| Formula | Space group | Functional | Result |
|---|---|---|---|
| V | Im-3m | LDA | unit cell volume 25.05 Å³; number of atoms in the cell 2 |
| Nb3Al3C5 | P63/mmc | r²SCAN | unit cell volume (22 atoms) 246.0 Å³ |
| SrCaPb2TeSe3 | Pm | r²SCAN | unit cell volume 246.0 Å³; number of formula units Z 1 |
| monoclinic Co₂O(AsO₄) | C2/c | r²SCAN | unit cell volume (32 atoms) 368.3 Å³ |
| CsLaTa2O6 | Fm-3m | SCAN | unit cell volume 540.4 Å³; number of atoms in the cell 40; volume per atom 13.51 Å³ |
| La2Pd2AsP | P-6m2 | r²SCAN | unit cell volume 130.8 Å³; number of formula units Z 1 |
| Mo2TiSi3 | Amm2 | r²SCAN | unit cell volume 170.3 Å³; number of formula units Z 2 |
| orthorhombic BaMgLa₂O₅ | Immm | WC | unit cell volume (18 atoms) 276.0 Å³; volume per atom 15.33 Å³ |